{"compound": "GeP2", "space_group": "Pbam", "system": "N dopant on a P site, site 4h at 0.05 0.9 0.5, in the growth that favours it most", "method": "r²SCAN+rVV10 with HSE06 band edges", "E_form at the VBM (q = 0) [eV]": 1.38}
{"compound": "beta-TeO3", "system": "O vacancy, in equilibrium with the phases into which the crystal would decompose", "method": "r²SCAN with HSE06 band edges", "E_form at the VBM (q = +2) [eV]": -1.91, "E_form at the VBM (q = +1) [eV]": 0.05, "E_form at the VBM (q = 0) [eV]": 2.09, "E_form at the VBM (q = -1) [eV]": 4.74, "E_form at the VBM (q = -2) [eV]": 7.78}
{"compound": "BaPdS2", "space_group": "Cmcm", "system": "P dopant on a S site, in the growth that favours it most", "method": "r²SCAN+rVV10 with HSE06 band edges", "E_form at the VBM (q = +1) [eV]": 1.60, "E_form at the VBM (q = 0) [eV]": 2.15, "E_form at the VBM (q = -1) [eV]": 3.28}
{"compound": "BiIn3S4", "space_group": "Cc", "system": "S-on-In antisite, site 4a at 0.03 0.39 0.78, in the growth that favours it most", "method": "r²SCAN+rVV10 with HSE06 band edges", "remark": "further charges may be stable", "E_form at the VBM (q = +3) [eV]": 0.53, "E_form at the VBM (q = +2) [eV]": 1.16, "E_form at the VBM (q = +1) [eV]": 1.34}